{"formula": "Sb2InS4Cl", "sg": "P-1", "xc": "PET-OMAD-S (machine-learned potential)", "conventional cell volume [Å³]": 174.7, "number of atoms in the cell": 8}
{"formula": "Z-phase TaCrN", "sg": "P4/nmm", "xc": "MACE-MPA-0 (machine-learned potential)", "conventional cell volume [Å³]": 66.95, "number of formula units Z": 2}
{"formula": "ZrMo2C", "sg": "P6_3/mmc", "xc": "r2SCAN", "conventional cell volume [Å³]": 120.3, "number of atoms in the cell": 8}
{"formula": "HfSiO4 (hafnium orthosilicate)", "sg": "I4_1/amd", "xc": "LDA", "conventional cell volume [Å³]": 250.0, "number of atoms in the cell": 24, "volume per atom [Å³]": 10.41}
{"formula": "K2PbCl4 (potassium tetrachloroplumbate(II))", "sg": "C2/m", "xc": "PBEsol", "conventional cell volume (Z = 2) [Å³]": 430.3}
{"formula": "RuCoAl2", "sg": "Cmmm", "xc": "SG4", "conventional cell volume [Å³]": 98.40, "number of formula units Z": 2, "volume per atom [Å³]": 12.30}
{"formula": "YSc2In3Te6", "sg": "C2/m", "xc": "r²SCAN+rVV10", "conventional cell volume (Z = 2) [Å³]": 749.0, "volume per atom [Å³]": 31.21}
{"formula": "CaZnSn2O6", "sg": "R3", "xc": "r2SCAN", "conventional cell volume (hexagonal axes) [Å³]": 370.8, "number of formula units Z": 3}
{"formula": "TaCl3 (tantalum trichloride)", "sg": "C2/m", "xc": "r²SCAN-L", "conventional cell volume (16 atoms) [Å³]": 386.6, "volume per atom [Å³]": 24.16}
{"formula": "ZrScRu2Co4C2", "sg": "I4/mmm", "xc": "r²SCAN+rVV10", "conventional cell volume (20 atoms) [Å³]": 236.9, "volume per atom [Å³]": 11.85}
{"formula": "Pt7Ag5", "sg": "C2/m", "xc": "MACE-MPA-0 (machine-learned potential)", "conventional cell volume [Å³]": 389.9, "number of formula units Z": 2, "volume per atom [Å³]": 16.25}
{"formula": "rock salt silver(I) chloride", "sg": "Fm-3m", "xc": "PBEsol", "conventional cell volume [Å³]": 161.7, "number of formula units Z": 4, "volume per atom [Å³]": 20.21}
{"formula": "Nb2FeGa3", "sg": "P6_3/mmc", "xc": "PBEsol", "conventional cell volume [Å³]": 171.8, "number of formula units Z": 2, "volume per atom [Å³]": 14.31}
{"formula": "FrCr(CO3)2", "sg": "R-3", "xc": "r²SCAN+U", "conventional cell volume (hexagonal axes, Z = 3) [Å³]": 424.5}
{"formula": "Sn2GeSi5", "sg": "P3m1", "xc": "r2SCAN", "conventional cell volume (8 atoms) [Å³]": 191.0}
{"formula": "Hg4Zn2Se3S3", "sg": "Cm", "xc": "PBEsol", "conventional cell volume (24 atoms) [Å³]": 600.3, "volume per atom [Å³]": 25.01}
{"formula": "In3GaSbAs3", "sg": "R3m", "xc": "PET-OMat-S (machine-learned potential)", "conventional cell volume (hexagonal axes) [Å³]": 713.8, "number of formula units Z": 3, "volume per atom [Å³]": 29.74}
{"formula": "L10 PtPd", "xc": "PBEsol", "conventional cell volume [Å³]": 29.57, "number of atoms in the cell": 2}
{"formula": "Ba2ZnGaAsO3", "sg": "P21/c", "xc": "r2SCAN", "conventional cell volume [Å³]": 587.5, "number of atoms in the cell": 32}
{"formula": "Hf3Zr6V4Co", "sg": "P63/mmc", "xc": "PBE", "conventional cell volume [Å³]": 539.8, "number of formula units Z": 2, "volume per atom [Å³]": 19.28}
{"formula": "HfTaNb2N4", "sg": "P2/m", "xc": "PET-OMAD-S (machine-learned potential)", "conventional cell volume [Å³]": 85.50, "number of formula units Z": 1, "volume per atom [Å³]": 10.69}
{"formula": "Ca3SO6", "sg": "P2_1/m", "xc": "rev-vdW-DF2", "conventional cell volume [Å³]": 269.8, "number of formula units Z": 2}
{"formula": "Ga3InO6", "sg": "P1", "xc": "MACE-MPA-0 (machine-learned potential)", "conventional cell volume [Å³]": 122.4, "number of formula units Z": 1}
{"formula": "Ca6CBi2", "sg": "Fm-3m", "xc": "r²SCANh", "conventional cell volume (Z = 4) [Å³]": 1035, "volume per atom [Å³]": 28.76}
{"formula": "LuHf2Zr", "sg": "Pmm2", "xc": "SevenNet-0 (machine-learned potential)", "conventional cell volume [Å³]": 96.12, "number of formula units Z": 1, "volume per atom [Å³]": 24.03}
{"formula": "LaAcFeN3", "sg": "P2_1/m", "xc": "r2SCAN", "conventional cell volume [Å³]": 214.6, "number of atoms in the cell": 12}
{"formula": "HfNb3O8", "sg": "Immm", "xc": "PBEsol", "conventional cell volume [Å³]": 284.4, "number of formula units Z": 2}
{"formula": "Sr2Rh2Co", "sg": "Immm", "xc": "PBEsol", "conventional cell volume [Å³]": 210.9, "number of atoms in the cell": 10}
{"formula": "NbMoBe4", "sg": "P-3m1", "xc": "r2SCAN", "conventional cell volume [Å³]": 131.6, "number of atoms in the cell": 12}
{"formula": "La3CuSnS7", "sg": "P6_3", "xc": "PBEsol", "conventional cell volume (24 atoms) [Å³]": 541.2}
{"formula": "TmAuGa2", "sg": "Cmcm", "xc": "r2SCAN", "conventional cell volume [Å³]": 296.8, "number of atoms in the cell": 16}
{"formula": "L1₁-ordered PtCu", "xc": "PBEsol", "conventional cell volume (hexagonal axes) [Å³]": 80.42, "number of atoms in the cell": 6}